DFT results

crystal & method & remark & phonon entropy at 300 K [k_B per atom] & zero-point energy [meV atom⁻¹] \\
\hline
amorphous Co71P18Y11 & r²SCAN & a learned potential made the glass & 3.57 & 38.0 \\
amorphous Al2O3-Ta2O5-ZrO2-SiO2 (30.1 mol% Ta2O5, 29.3 mol% ZrO2 and 8.1 mol% SiO2, balance Al2O3) & r²SCAN+rVV10 & a learned potential made the glass & 2.07 & 79.6 \\
amorphous Cu66Si34 & r²SCAN & a learned potential made the glass; some cells are partly ordered & 3.86 & 35.6 \\
amorphous Se58Sb22Ge20 & r²SCAN+rVV10 & a learned potential made the glass & 5.14 & 24.6 \\
amorphous S33Sb31Se25Ge11 & r²SCAN+rVV10 & a learned potential made the glass & 4.73 & 29.5 \\
amorphous Nb2O5-WO3-La2O3-SiO2 (25.9 mol% Nb2O5, 14 mol% La2O3 and 9.8 mol% SiO2, balance WO3) & r²SCAN+rVV10 & a learned potential made the glass & 2.57 & 72.6 \\
amorphous Te71In12S11Se6 & r²SCAN+rVV10 & a learned potential made the glass; the alloy has partly unmixed & 5.77 & 19.8 \\
amorphous Sb54Ge13Te33 & r²SCAN+rVV10 & a learned potential made the glass & 5.76 & 18.9 \\
amorphous Al0.7Si0.3O0.84N0.54 & r²SCAN+rVV10 & a learned potential made the glass & 1.46 & 97.7 \\
amorphous SiO2/ZrO2/Ta2O5-doped HfO2 (9.3 mol% SiO2, 9.3 mol% ZrO2 and 3.6 mol% Ta2O5) & r²SCAN+rVV10 & a learned potential made the glass & 2.35 & 71.3 \\
amorphous SnO2-In2O3-Ga2O3-SiO2 (23.3 mol% SiO2, 19.2 mol% In2O3 and 17.8 mol% Ga2O3, balance SnO2) & r²SCAN+rVV10 & a learned potential made the glass & 2.33 & 73.7 \\
an amorphous solid of 75.0% PbO, 25.0% Ga2O3 by moles & r²SCAN+rVV10 & a learned potential made the glass & 3.48 & 52.7 \\
amorphous As38Ge31Se31 & r²SCAN+rVV10 & a learned potential made the glass & 4.58 & 28.6 \\
amorphous Fe82.6B13.3Si3.1Cu1 & r²SCAN & a learned potential made the glass & 3.09 & 45.7 \\
amorphous Si46Te39Sn15 & r²SCAN+rVV10 & a learned potential made the glass & 4.41 & 35.9 \\
amorphous HfO2-doped In2O3 (19.8 mol% HfO2) & r²SCAN+rVV10 & a learned potential made the glass & 2.71 & 60.2 \\
amorphous Hf0.52Al0.48O0.7N0.7 & r²SCAN+rVV10 & a learned potential made the glass & 2.08 & 78.7 \\
amorphous Si90B10 oxynitride with 20% N & r²SCAN+rVV10 & a learned potential made the glass & 1.56 & 109 \\
amorphous Ge44Se44Te12 & r²SCAN+rVV10 & a learned potential made the glass & 4.96 & 25.6 \\
amorphous Si0.79Al0.21O0.74N0.77 & r²SCAN+rVV10 & a learned potential made the glass & 1.38 & 106 \\
amorphous Te63Si32Se5 & r²SCAN+rVV10 & a learned potential made the glass & 4.94 & 31.1 \\
amorphous Te56Sb23Ge21 & r²SCAN+rVV10 & a learned potential made the glass & 5.85 & 18.3 \\
amorphous La2O3-doped TiO2 (6.4 mol% La2O3) & r²SCAN+rVV10 & a learned potential made the glass & 2.16 & 72.5 \\
amorphous Zr53La26Ti12Si9 oxide & r²SCAN+rVV10 & a learned potential made the glass & 2.38 & 68.3 \\